Calculations on TlNbOBr4 [C2] with r2SCAN+rVV10 yield a lowest optical phonon at the zone centre (negative if imaginary) of 30.13 cm⁻¹.
Calculations on Ca4ZnCdAs4 [Cm] with PBEsol yield a volume of 23.8 Å³ per atom.
With HSE12s, we obtain for In2AgSb [Amm2] (keeping the In2AuSb lattice) a mean Fermi velocity of 9.863 10⁵ m/s.
With r2SCAN + spin-orbit coupling, we obtain for p-type carriers in RbMo3Se3 [P63/m] (remark: The undoped crystal's own electrons and holes change the coefficient by 10 μV/K or more up to 10²⁰ per cm³ at 300 K, up to 10²⁰ at 600 K and up to 10²⁰ at 900 K, and the second set's often at heavier doping and lower temperature too. Those values, of which some even have their sign reversed, hang on the gap, and on giving electrons and holes the same relaxation time. r2SCAN can close a real gap. HSE06 gives these bands no gap) a Seebeck coefficient at 300 K (doping 1e+18 per cm³) of -1 μV/K and a Seebeck coefficient at 300 K (doping 1e+19 per cm³) of 4 μV/K.
Calculations on L12 Pt3In (temperature: 600 K) with r2SCAN (remark: metallic, and in good metals electrons carry most of the heat; by r2SCAN, their part is 35 W/(m K) at 300 K; the lattice part leaves out scattering by electrons, so may be too high) yield a lattice thermal conductivity of 1.9 W/(m K), an isotopically pure lattice thermal conductivity of 1.9 W/(m K), a lattice thermal conductivity in 100 nm grains of 1.6 W/(m K), a lattice thermal diffusivity of 0.75 mm²/s, an isochoric heat capacity of 2.54 MJ/(m³ K) and a heat capacity weighted anharmonic linewidth percent of frequency of 6.2.
Calculations on a (111)-oriented Zr3NbFe8 surface [P-4m2] with r2SCAN+rVV10 yield a surface energy of 2.86 J/m².
With r2SCAN+rVV10, we obtain for Rb2PbSnSb2 [P3m1] a volume of 38.9 Å³ per atom.
Calculations on HfTiZnIn [P4mm] (ε_biax = -1.2% in the (001) plane) with r2SCAN+SOC yield a density of states within about 0.2 eV of the Fermi level of 0.915 states/eV per atom, a mean Fermi velocity of 2.782 10⁵ m/s, an energy relative to the unstrained cell of 2.368 meV/atom and a mean in-plane stress, positive in tension of -1.848 GPa.
With r2SCAN, we obtain for Re4Os4Ge13 [C2/c] a shear modulus of 103 GPa and a Young's modulus of 265 GPa.
Calculations on CsNaTcBr6 [P-31c] with r2SCAN+rVV10 yield an electron mass (in the ab plane) of 9.0 m_e.
With WC, we obtain for Mn4CoAl5 [P4/mmm] a density of states within about 0.2 eV of the Fermi level of 0.484 states/eV per atom, a spin polarisation near the Fermi level of -30.01 % and a largest spin moment on one atom of 2.407 μB.
Calculations on Y2InB2 [Cmmm] with r2SCAN (remark: metallic, and in good metals electrons carry most of the heat) yield a bulk over shear modulus of 1.36, a longitudinal sound speed of 5.32 km/s, a transverse sound speed of 3.24 km/s, a mean sound speed of 3.58 km/s, a Debye temperature of 404 K and a minimum lattice thermal conductivity of 0.94 W/(m K).
Calculations on CuNbO3F [P-1] with HSE06 (remark: without scattering by spins) yield a lattice thermal conductivity along a at 300 K by the Boltzmann equation in HSE06 of 7.83 W/(m K), a lattice thermal conductivity along b at 300 K by the Boltzmann equation in HSE06 of 5.24 W/(m K), a lattice thermal conductivity along c at 300 K by the Boltzmann equation in HSE06 of 8.91 W/(m K), a mean lattice thermal conductivity with one isotope of each element at 300 K by the Boltzmann equation in HSE06 of 7.52 W/(m K) and a lattice thermal conductivity in its best direction at 300 K by the Boltzmann equation in HSE06 of 9.54 W/(m K).
Calculations on MoCr22C6 [Fm-3m] with r2SCAN yield a states at the Fermi level per eV per atom of its element (Mo 4d) of 0.93, a states at the Fermi level per eV per atom of its element (Cr 3d) of 0.68 and a states at the Fermi level per eV per atom of its element (C 2p) of 0.083.
With GFN1-xTB (tight binding), we obtain for 3R-MoSe2 [R3m] (-3% uniaxial deformation along [11-20], cell otherwise fixed) (remark: doubtful: it relaxed to a cell whose proportions differ from the given one's by over 8%) an energy relative to the unstrained cell of 7.705 meV/atom and a uniaxial stress, positive in tension of -4.264 GPa.
Calculations on SrCu3As2 [C2/m] with r2SCAN yield a nearest neighbours (Cu–As) of 2.41 Å and a nearest neighbours (Sr–As) of 3.16 Å.